First-principles data

When Co₃SeSn₂S (space group R3m, #160) is calculated with PBEsol, the cell volume V (hexagonal axes, 21 atoms) is 325.1 Å³.
When Rb2NaOBr (space group P4/mmm) is calculated with r2SCAN+rVV10, the conventional cell volume is 138.1 Å³, the number of formula units Z is 1 and the volume per atom is 27.61 Å³.